First-principles data

TiGeSi (Fdd2, no. 43) by PBEsol -> formation energy from the elements -0.6 eV per atom
CdHgSSe (P3m1), (11-20) surface, 8.6 Å film by PBEsol -> surface electron affinity 4.6 eV